- ilmenite NiTiO3 (R-3): r²SCAN+U cell volume (hexagonal axes) 303.9 Å³, number of formula units Z 6, volume per atom 10.13 Å³
- Li5SbO5 (C2/m): DFT-r2SCAN unit cell volume (Z = 2) 212.0 Å³, volume per atom 9.635 Å³
- PdAl (R-3): DFT-r2SCAN volume of the conventional unit cell (hexagonal axes) 1118 Å³, number of formula units Z 39
- SnPdAu (P4/nmm): DFT-r2SCAN conventional cell volume 113.5 Å³, number of atoms in the cell 6
- HfTi4Ir (C2/m): DFT-r2SCAN volume of the unit cell 205.3 Å³, number of atoms in the cell 12
- CdAuNiSr (R3m): DFT (LDA) cell volume (hexagonal axes) 262.0 Å³, number of formula units Z 3
- tetragonal strontium chromite (P4/mmm): r²SCAN+U unit cell volume (Z = 1) 55.60 Å³, volume per atom 11.12 Å³
- ZnRh$_3$Sc$_2$ (P$\bar{3}$m1): DFT-r2SCAN volume of the conventional unit cell 91.74 Å³, number of atoms in the cell 6, volume per atom 15.29 Å³
- CaTi7Co16Ge8 (Fm-3m): DFT-r2SCAN unit cell volume (Z = 4) 1592 Å³, volume per atom 12.44 Å³
- CoPTe (P2$_1$3): DFT-PBEsol conventional cell volume 191.7 Å³, number of formula units Z 4, volume per atom 15.97 Å³
- LiNbO3-type ZnGeO3 (R3c): DFT (LDA) unit cell volume (hexagonal axes, 30 atoms) 283.2 Å³
- Sn3PbTe4 (Pm-3m): PET-OMAD-S (machine-learned potential) cell volume V (Z = 1) 253.2 Å³
- Th$_3$Li$_4$Si$_4$ (Immm): DFT-r2SCAN unit cell volume 432.5 Å³, number of atoms in the cell 22
- ilmenite-type MgSnO3 (R-3): PET-OMat-S+D3(BJ) (machine-learned potential) volume of the conventional unit cell (hexagonal axes, Z = 6) 344.0 Å³, volume per atom 11.47 Å³
- Zr$_2$SrPbO$_6$ (Amm2): SevenNet-0+D3(BJ) (machine-learned potential) unit cell volume 295.4 Å³, number of formula units Z 2
- In4RhCu (I422): DFT-r2SCAN cell volume (12 atoms) 234.1 Å³, volume per atom 19.51 Å³